Simulation summary

* AuInAg6 in Pmm2: PBEsol cell volume (8 atoms) 137.5 Å³, volume per atom 17.18 Å³